r2SCAN, harmonic gives AgInGa2As2S2 in Pmc21 a high-to-low edge ratio of the lowest-lying vibrational band gap at the r2SCAN level (1 if no gap opens) of 1.06, a zero-point energy (r2SCAN) of 32.7 meV atom⁻¹ and a harmonic vibrational entropy at 298 K from r2SCAN of 280.8 J/(mol K).

r2SCAN, harmonic gives Hf2Nb2Fe4Ge3Si4 in I4/mmm a high-to-low edge ratio of the lowest-lying vibrational band gap at the r2SCAN level (1 if no gap opens) of 1.2, a zero-point energy (r2SCAN) of 41.9 meV atom⁻¹ and a harmonic vibrational entropy at 298 K from r2SCAN of 398 J/(mol K).

r2SCAN, harmonic predicts that α-ThSi2-type lanthanum disilicide (LaSi2) has a high-to-low edge ratio of the lowest-lying vibrational band gap at the r2SCAN level (1 if no gap opens) of 1.08, a zero-point energy (r2SCAN) of 37.7 meV atom⁻¹ and a harmonic vibrational entropy at 298 K from r2SCAN of 90.3 J/(mol K).

r2SCAN, harmonic gives Hf2ZnN in Cmcm (element: Zn) a high-to-low edge ratio of the lowest-lying vibrational band gap at the r2SCAN level (1 if no gap opens) of 2.04, a zero-point energy (r2SCAN) of 43.0 meV atom⁻¹, a harmonic vibrational entropy at 298 K from r2SCAN of 120.0 J/(mol K), a r2SCAN Zn-projected mean phonon frequency ⟨ω⟩ of 148 cm^-1 and a mean force constant of Zn (r2SCAN) of 94 N/m.

r2SCAN, harmonic predicts that Li5Sr3Ag2 in P4/mbm has a high-to-low edge ratio of the lowest-lying vibrational band gap at the r2SCAN level (1 if no gap opens) of 1.63, a zero-point energy (r2SCAN) of 29.4 meV atom⁻¹ and a harmonic vibrational entropy at 298 K from r2SCAN of 385 J/(mol K).

r2SCAN, harmonic predicts that Ni13Pd2 in P-1 has a high-to-low edge ratio of the lowest-lying vibrational band gap at the r2SCAN level (1 if no gap opens) of 1, a zero-point energy (r2SCAN) of 34.1 meV atom⁻¹ and a harmonic vibrational entropy at 298 K from r2SCAN of 470 J/(mol K).

r2SCAN+rVV10, harmonic predicts that RbLaCdTe3 in Cmcm has a high-to-low edge ratio of the lowest-lying vibrational band gap at the r2SCAN level (1 if no gap opens) of 1, a zero-point energy (r2SCAN) of 16.6 meV atom⁻¹ and a harmonic vibrational entropy at 298 K from r2SCAN of 294.0 J/(mol K).

r2SCAN+rVV10, harmonic gives orthorhombic strontium hydride (SrH2) a high-to-low edge ratio of the lowest-lying vibrational band gap at the r2SCAN level (1 if no gap opens) of 3.21, a zero-point energy (r2SCAN) of 108.7 meV atom⁻¹ and a harmonic vibrational entropy at 298 K from r2SCAN of 46.8 J/(mol K). Measurements on it find a standard entropy of 50 J/(mol K).

r2SCAN+rVV10, harmonic predicts that KWO3 in Pm-3m has a high-to-low edge ratio of the lowest-lying vibrational band gap at the r2SCAN level (1 if no gap opens) of 1.13, a zero-point energy (r2SCAN) of 66.4 meV atom⁻¹, a harmonic vibrational entropy at 298 K from r2SCAN of 91.5 J/(mol K) and a frequency of the octahedral tilting phonon from r2SCAN (imaginary values given as negative) of 206 cm^-1.

r2SCAN, harmonic predicts that Fe3Cd2B in P4132 has a high-to-low edge ratio of the lowest-lying vibrational band gap at the r2SCAN level (1 if no gap opens) of 1.65, a zero-point energy (r2SCAN) of 37.3 meV atom⁻¹ and a harmonic vibrational entropy at 298 K from r2SCAN of 189.6 J/(mol K).

harmonic phonons (r2SCAN, with PBEsol+U's Born charges) predicts that MnTaO4 in P-1 has a high-to-low edge ratio of the lowest-lying vibrational band gap at the r2SCAN level (1 if no gap opens) of 1.01, a zero-point energy (r2SCAN) of 70.7 meV atom⁻¹, a harmonic vibrational entropy at 298 K from r2SCAN of 106.8 J/(mol K) and an isochoric heat capacity at 298 K from r2SCAN harmonic lattice dynamics of 111.6 J/(mol K).

r2SCAN+rVV10, harmonic gives HfTi2B6 in P6/mmm (element: Hf) a high-to-low edge ratio of the lowest-lying vibrational band gap at the r2SCAN level (1 if no gap opens) of 1.24, a zero-point energy (r2SCAN) of 98.9 meV atom⁻¹, a harmonic vibrational entropy at 298 K from r2SCAN of 96.3 J/(mol K), a r2SCAN Hf-projected mean phonon frequency ⟨ω⟩ of 178 cm^-1, a mean force constant of Hf (r2SCAN) of 365 N/m and an RMS displacement of Hf along one axis at 0 K (r2SCAN) of 0.0238 Å.

r2SCAN, harmonic predicts that Cu2HgSiTe2Se2 in Fmm2 (element: Hg) has a high-to-low edge ratio of the lowest-lying vibrational band gap at the r2SCAN level (1 if no gap opens) of 1.77, a zero-point energy (r2SCAN) of 26.6 meV atom⁻¹, a harmonic vibrational entropy at 298 K from r2SCAN of 326.4 J/(mol K), a r2SCAN Hg-projected mean phonon frequency ⟨ω⟩ of 56 cm^-1 and a mean force constant of Hg (r2SCAN) of 59 N/m.

r2SCAN, harmonic predicts that CsBaP in F-43m (element: Ba) has a high-to-low edge ratio of the lowest-lying vibrational band gap at the r2SCAN level (1 if no gap opens) of 1.6, a zero-point energy (r2SCAN) of 17.5 meV atom⁻¹, a harmonic vibrational entropy at 298 K from r2SCAN of 149.4 J/(mol K), a r2SCAN Ba-projected mean phonon frequency ⟨ω⟩ of 60 cm^-1, a mean force constant of Ba (r2SCAN) of 33 N/m and an RMS displacement of Ba along one axis at 0 K (r2SCAN) of 0.049 Å.

r2SCAN+rVV10, harmonic predicts that ScZr5CuTe2 in Amm2 (element: Te) has a high-to-low edge ratio of the lowest-lying vibrational band gap at the r2SCAN level (1 if no gap opens) of 1, a zero-point energy (r2SCAN) of 28.8 meV atom⁻¹, a harmonic vibrational entropy at 298 K from r2SCAN of 307.8 J/(mol K), a r2SCAN Te-projected mean phonon frequency ⟨ω⟩ of 136 cm^-1, a mean force constant of Te (r2SCAN) of 154 N/m and an RMS displacement of Te along one axis at 0 K (r2SCAN) of 0.0332 Å.

r2SCAN, harmonic gives LaPd2B2C in I4/mmm a high-to-low edge ratio of the lowest-lying vibrational band gap at the r2SCAN level (1 if no gap opens) of 1.26, a zero-point energy (r2SCAN) of 61.3 meV atom⁻¹ and a harmonic vibrational entropy at 298 K from r2SCAN of 149.4 J/(mol K).

r2SCAN, harmonic predicts that Sc5Ti3N8 in R-3m has a high-to-low edge ratio of the lowest-lying vibrational band gap at the r2SCAN level (1 if no gap opens) of 1, a zero-point energy (r2SCAN) of 73.0 meV atom⁻¹ and a harmonic vibrational entropy at 298 K from r2SCAN of 234 J/(mol K).

r2SCAN, harmonic gives Fe8Rh3Pd in Immm a high-to-low edge ratio of the lowest-lying vibrational band gap at the r2SCAN level (1 if no gap opens) of 1, a zero-point energy (r2SCAN) of 36.4 meV atom⁻¹ and a harmonic vibrational entropy at 298 K from r2SCAN of 343 J/(mol K).

r2SCAN, harmonic predicts that Ti4GeN3 in P63/mmc (element: Ge) has a high-to-low edge ratio of the lowest-lying vibrational band gap at the r2SCAN level (1 if no gap opens) of 1.38, a zero-point energy (r2SCAN) of 65.6 meV atom⁻¹, a harmonic vibrational entropy at 298 K from r2SCAN of 144.8 J/(mol K), a r2SCAN Ge-projected mean phonon frequency ⟨ω⟩ of 154 cm^-1, a mean force constant of Ge (r2SCAN) of 119 N/m and an RMS displacement of Ge along one axis at 0 K (r2SCAN) of 0.0419 Å.

r2SCAN, harmonic gives Ti2Cu in I4/mmm a high-to-low edge ratio of the lowest-lying vibrational band gap at the r2SCAN level (1 if no gap opens) of 1, a zero-point energy (r2SCAN) of 35.4 meV atom⁻¹ and a harmonic vibrational entropy at 298 K from r2SCAN of 90.9 J/(mol K).

r2SCAN, harmonic predicts that Sc4InN3 in P6_3/mmc has a high-to-low edge ratio of the lowest-lying vibrational band gap at the r2SCAN level (1 if no gap opens) of 1, a zero-point energy (r2SCAN) of 60.3 meV atom⁻¹ and a harmonic vibrational entropy at 298 K from r2SCAN of 158.4 J/(mol K).

r2SCAN, harmonic gives HfZrC in Imma a high-to-low edge ratio of the lowest-lying vibrational band gap at the r2SCAN level (1 if no gap opens) of 2.07, a zero-point energy (r2SCAN) of 54.9 meV atom⁻¹ and a harmonic vibrational entropy at 298 K from r2SCAN of 73.5 J/(mol K).

r2SCAN, harmonic gives monoclinic strontium metaniobate (SrNb2O6) a high-to-low edge ratio of the lowest-lying vibrational band gap at the r2SCAN level (1 if no gap opens) of 1.06, a zero-point energy (r2SCAN) of 66.7 meV atom⁻¹ and a harmonic vibrational entropy at 298 K from r2SCAN of 175.5 J/(mol K). In experiments on it, the standard entropy is 173.9 J/(mol K) (298.15 K, low-temperature heat capacity).

r2SCAN+rVV10, harmonic gives LaIn3S6 in P2_1/m a high-to-low edge ratio of the lowest-lying vibrational band gap at the r2SCAN level (1 if no gap opens) of 1, a zero-point energy (r2SCAN) of 34.3 meV atom⁻¹ and a harmonic vibrational entropy at 298 K from r2SCAN of 325 J/(mol K).